Simulation summary

Compound	Space group	Functional	Result
orthorhombic V₂O₃F	Cmcm	r2SCAN+U	root-mean-square displacement of V along one axis at 0 K 0.038 Å; root-mean-square displacement of O along one axis at 0 K 0.055 Å; root-mean-square displacement of F along one axis at 0 K 0.059 Å
monoclinic AgCuScF₆	C2/c	r2SCAN meta-GGA	root-mean-square displacement of Ag along one axis at 0 K 0.049 Å; root-mean-square displacement of Cu along one axis at 0 K 0.049 Å; root-mean-square displacement of Sc along one axis at 0 K 0.049 Å; root-mean-square displacement of F along one axis at 0 K 0.071 Å
MnTe2O5	P42/nbc	r2SCAN+U	root-mean-square displacement of Mn along one axis at 0 K 0.053 Å; root-mean-square displacement of Te along one axis at 0 K 0.036 Å; root-mean-square displacement of O along one axis at 0 K 0.061 Å
InCl3	C2/m	r2SCAN+rVV10	root-mean-square displacement of In along one axis at 0 K 0.044 Å; root-mean-square displacement of Cl along one axis at 0 K 0.061 Å
tetragonal Sr₄OF₆	P4₂/nmc	r2SCAN meta-GGA	root-mean-square displacement of Sr along one axis at 0 K 0.040 Å; root-mean-square displacement of O along one axis at 0 K 0.059 Å; root-mean-square displacement of F along one axis at 0 K 0.065 Å
hexagonal La(SH)₃	P6₃/m	r2SCAN meta-GGA	root-mean-square displacement of La along one axis at 0 K 0.039 Å; root-mean-square displacement of H along one axis at 0 K 0.178 Å; root-mean-square displacement of S along one axis at 0 K 0.059 Å
Sr3B2Se6	C2/c	r2SCAN+rVV10	root-mean-square displacement of Sr along one axis at 0 K 0.046 Å; root-mean-square displacement of B along one axis at 0 K 0.062 Å; root-mean-square displacement of Se along one axis at 0 K 0.046 Å
trigonal Bi₂Te	P3̄m1	r2SCAN+rVV10	root-mean-square displacement of Bi along one axis at 0 K 0.039 Å; root-mean-square displacement of Te along one axis at 0 K 0.042 Å
rhombohedral FeVF₆	R3̄	r2SCAN+U	root-mean-square displacement of Fe along one axis at 0 K 0.040 Å; root-mean-square displacement of V along one axis at 0 K 0.039 Å; root-mean-square displacement of F along one axis at 0 K 0.064 Å
orthorhombic Y₂RhSbO₇	Imma	r2SCAN meta-GGA	root-mean-square displacement of Y along one axis at 0 K 0.036 Å; root-mean-square displacement of Rh along one axis at 0 K 0.029 Å; root-mean-square displacement of Sb along one axis at 0 K 0.027 Å; root-mean-square displacement of O along one axis at 0 K 0.053 Å
ScHf6N8	Fm-3m	r2SCAN meta-GGA	root-mean-square displacement of Sc along one axis at 0 K 0.035 Å; root-mean-square displacement of Hf along one axis at 0 K 0.027 Å; root-mean-square displacement of N along one axis at 0 K 0.050 Å